{"formula": "Ba2CaIn2As4", "sg": "No. 12", "xc": "r²SCAN+rVV10 shifted to the HSE06 gap", "refractive index in the long-wavelength limit": 3.26, "electronic part of the relative permittivity (ε_el)": 10.6, "n at 589 nm": 3.74, "Δn (long-wavelength limit)": 0.166, "birefringence at a wavelength of 589 nm": 0.435, "direct absorption onset at α = 1 μm⁻¹ [eV]": 1.06}
{"formula": "Ca3MnFe2O8", "sg": "P21", "xc": "r²SCAN+U", "band-gap shift per unit pressure [meV/GPa]": 15.6, "calculated ∂E_g/∂(ln V) [eV]": -2.40, "calculated dE_g^dir/d ln V [eV]": -1.70, "volume scaling exponent of the magnetic moment": 0.18, "modulus of hydrostatic compression [GPa]": 154}
{"formula": "Y2Co3Al9", "sg": "Cmcm", "case": "(001) surface, ending in Y2Al3 over 2 Al", "xc": "DFT-r2SCAN", "WF [eV]": 3.67}
{"formula": "ordered Ti4Sn0.5Ge0.5N2O", "sg": "No. 44", "case": "(001)-plane biaxial strain: -3.6%", "xc": "BEEF-vdW", "DOS within ~0.4 eV of E_F [states/eV per atom]": 0.501}
{"formula": "WSeS", "sg": "P-3m1", "xc": "r²SCAN+rVV10 with HSE06 band edges", "p-type Fermi-level pinning energy relative to the valence band maximum [eV]": -1.53, "n-type doping limit (E_CBM − E_F) [eV]": -0.97}
{"formula": "ordered Si0.5Ge0.25Sn0.25", "sg": "No. 25", "case": "(001)-plane biaxial strain: +1.5%", "xc": "DFT-r2SCAN", "strain energy per atom [meV/atom]": 4.248, "direction-averaged in-plane stress σ_ip (positive for tension) [GPa]": 1.903}
{"formula": "TeO3 (tellurium trioxide)", "sg": "No. 52", "case": "electron carriers", "xc": "r²SCAN + spin-orbit coupling", "maximum power factor divided by relaxation time at 300 K [×10¹⁰ W/(m K² s)]": 2.7, "maximum power factor divided by relaxation time at 600 K [×10¹⁰ W/(m K² s)]": 7.4, "maximum power factor divided by relaxation time at 900 K [×10¹⁰ W/(m K² s)]": 13}
{"formula": "RhAl7", "sg": "Fm-3m", "xc": "DFT-r2SCAN", "average QTAIM charge of Rh [e]": -2.26, "average QTAIM charge of Al [e]": 0.32}